{"compound": "Sr9Ni7O21", "space_group": "R-3c", "method": "r2SCAN+U", "distance to the next valence band of its spin [eV]": 0.00}
{"compound": "Cs3TlCa2Br9", "space_group": "P-3m1", "method": "r2SCAN+rVV10", "distance to the next valence band of its spin [eV]": 1.16}
{"compound": "TlGaPaCl6", "space_group": "P-31c", "method": "r2SCAN+rVV10", "distance to the next valence band of its spin [eV]": 0.00, "distance to the valence top of the other spin [eV]": 1.76}
{"compound": "Mn3TeO8", "space_group": "P1", "method": "r2SCAN+U", "distance to the next valence band of its spin [eV]": 0.36}
{"compound": "stannite-type copper iron tin selenide", "method": "r²SCAN", "distance to the next valence band of its spin [eV]": 0.04}
{"compound": "LiBaPuS3", "space_group": "Cmcm", "method": "r²SCAN", "distance to the next valence band of its spin [eV]": 0.05}
{"compound": "Gd2Mo4O15", "space_group": "P-1", "method": "r²SCAN", "distance to the next valence band of its spin [eV]": 0.01}
{"compound": "β-trilithium hexafluorovanadate", "method": "r2SCAN+U", "distance to the next valence band of its spin [eV]": 0.00}
{"compound": "Li2Cr(CO3)(PO4)", "space_group": "P2_1", "method": "r2SCAN+U", "distance to the next valence band of its spin [eV]": 0.01}
{"compound": "RaCrTeO6", "space_group": "C2", "method": "r²SCAN", "distance to the next valence band of its spin [eV]": 0.25}
{"compound": "Ba3ZnPu2O9", "space_group": "P-3m1", "method": "r²SCAN", "distance to the next valence band of its spin [eV]": 0.01}
{"compound": "BiCrGeO6", "space_group": "P4_2nm", "method": "r2SCAN+U", "distance to the next valence band of its spin [eV]": 0.32}